Q: What does r2SCAN+rVV10 with HSE06 band edges give for Hf (0001) [P6₃/mmc]/RbHoO₂ (101̄4) [R3̄m] (remark: this method failed a lab check: a barrier's change between two metals on one substrate; 4f levels left out)?
A: The Schottky barrier to the conduction band is 0.62 eV and the Schottky barrier to the valence band is 4.45 eV.

Q: What does r2SCAN+rVV10 with HSE06 band edges give for P63/mmc Mg(0001) on Fm-3m Li2Se(111) (remark: this method failed a lab check: a barrier's change between two metals on one substrate)?
A: The Schottky barrier to the conduction band is 1.75 eV and the Schottky barrier to the valence band is 1.93 eV.

Task: estimate the r2SCAN with hybrid band edges result for the AlGaAs₂–Hf₀.₈Pr₀.₂O₁.₆₃N₀.₁₈ interface (remark: a learned potential made the glass; this method failed its lab check; 4f levels left out).
Answer: conduction band offset (Hf₀.₈Pr₀.₂O₁.₆₃N₀.₁₈ relative to AlGaAs₂) 1.237 eV and valence band offset (barrier for holes) 2.22 eV

Q: What does r2SCAN+rVV10 with HSE06 band edges give for ZrTe (112̄0) [P6̄m2]/AgInO₂ (112̄0) [R3̄m] (remark: this method failed a lab check: a barrier's change between two metals on one substrate)?
A: The Schottky barrier to the conduction band is -0.101 eV and the Schottky barrier to the valence band is 1.72 eV.